r2SCAN meta-GGA predicts that ScPdBC (P4/nmm, No. 129) has an average interband ε<sub>2</sub> from 800 to 2500 nm of 23.8, an average 700–1350 nm optical absorption per particle volume for a small spherical nanoparticle in water of 8.0 μm² per μm³ and an average 400–700 nm optical absorption per particle volume for a small spherical nanoparticle in water of 11.9 μm² per μm³.